Simulation summary

Bi2IrO5 in P1 was studied in r2SCAN+rVV10, where its volume of the unit cell equals 441.9 Å³ and its number of formula units Z equals 4.
Within PBE, bcc Ti is found to have a volume of the unit cell of 34.51 Å³ and a number of atoms in the cell of 2.
Within SevenNet-l3i5 (machine-learned potential), ZrNbSi in P-62m is found to have a volume of the unit cell (Z = 3) of 163.5 Å³.
Within optB86b-vdW, vulcanite CuTe is found to have a volume of the unit cell (Z = 2) of 90.44 Å³ and a volume per atom of 22.61 Å³.
Mo5CrN6 in C2/m was studied in PBEsol, where its volume of the unit cell equals 228.2 Å³ and its number of formula units Z equals 2.
Within r2SCAN, Ag3AsSe4 in P-43m is found to have a volume of the unit cell (8 atoms) of 209.0 Å³ and a volume per atom of 26.13 Å³.
TlAsF6 in R-3 was studied in SevenNet-l3i5 (machine-learned potential), where its volume of the unit cell (hexagonal axes) equals 457.2 Å³ and its number of atoms in the cell equals 24.
TiVMoSi6 in P2 was studied in WC, where its volume of the unit cell (Z = 1) equals 119.5 Å³ and its volume per atom equals 13.28 Å³.
Within r2SCAN+rVV10, TeI2 in I4_1/amd is found to have a volume of the unit cell (24 atoms) of 1148 Å³.
Within PBEsol, EuFe2As2 in I4/mmm is found to have a volume of the unit cell (10 atoms) of 160.1 Å³.
Within r2SCANh, K2HgCdSb2 in P-4m2 is found to have a volume of the unit cell (6 atoms) of 192.5 Å³ and a volume per atom of 32.09 Å³.
Within r2SCAN, K3CuO2 in P4_2/mnm is found to have a volume of the unit cell (Z = 2) of 251.2 Å³.
Within r2SCAN, Cu2CdSnSe3S in Cm is found to have a volume of the unit cell of 378.2 Å³, a number of formula units Z of 2 and a volume per atom of 23.64 Å³.
Within r2SCAN+rVV10, AlTaWO7 in P2_1/c is found to have a volume of the unit cell (40 atoms) of 424.0 Å³.
Within PBE, Mg8Sn3Si in Pm-3m is found to have a volume of the unit cell of 299.8 Å³ and a number of formula units Z of 1.
MoB2O6 in C2 was studied in r2SCAN+U, where its volume of the unit cell (Z = 2) equals 194.0 Å³ and its volume per atom equals 10.78 Å³.
Within vdW-DF2, Y3Pd2Al7 in R-3m is found to have a volume of the unit cell (hexagonal axes, Z = 3) of 710.5 Å³.
Within PBEsol, CaFe4O8 in R-3m is found to have a volume of the unit cell (hexagonal axes, 39 atoms) of 436.3 Å³.
Within r2SCAN, Ta2NbC3 in P6_3/mmc is found to have a volume of the unit cell of 133.7 Å³ and a number of atoms in the cell of 12.
Rb3Al2GaBi3H3 in R3 was studied in HSE06, where its volume of the unit cell (hexagonal axes) equals 1019 Å³, its number of formula units Z equals 3 and its volume per atom equals 28.29 Å³.
InGa in Pm-3m was studied in r2SCAN, where its volume of the unit cell equals 44.94 Å³ and its number of formula units Z equals 1.
Within LDA, V5Mo in P-3m1 is found to have a volume of the unit cell of 77.86 Å³ and a number of formula units Z of 1.
Ba2SnZr3O9 in P4/mmm was studied in MACE-MPA-0 (machine-learned potential), where its volume of the unit cell equals 227.8 Å³ and its number of formula units Z equals 1.
Within HSE06, Cs3TaS2Se2 in Fmm2 is found to have a volume of the unit cell of 1283 Å³, a number of atoms in the cell of 32 and a volume per atom of 40.10 Å³.
Nb5Sn in Cmmm was studied in r2SCAN, where its volume of the unit cell (Z = 2) equals 222.2 Å³ and its volume per atom equals 18.52 Å³.
PbAl2SnO6 in P4/mmm was studied in mBEEF, where its volume of the unit cell equals 103.4 Å³ and its number of atoms in the cell equals 10.
BiMnO3 in C2/c was studied in r2SCAN+U, where its volume of the unit cell (Z = 8) equals 499.6 Å³ and its volume per atom equals 12.49 Å³.
BeZn3Se4 in P-43m was studied in r2SCAN+D4, where its volume of the unit cell equals 168.1 Å³, its number of atoms in the cell equals 8 and its volume per atom equals 21.02 Å³.
Within r2SCAN, C40 WAl2 is found to have a volume of the unit cell of 136.7 Å³ and a number of formula units Z of 3.
Within LDA, B4Ge in R-3m is found to have a volume of the unit cell (hexagonal axes, Z = 9) of 420.3 Å³.
Within r2SCAN+rVV10, Sr3CeS7 in Imm2 is found to have a volume of the unit cell (Z = 2) of 549.3 Å³.
Cu2CdGeS3Se in Cm was studied in BEEF-vdW, where its volume of the unit cell (Z = 2) equals 347.5 Å³.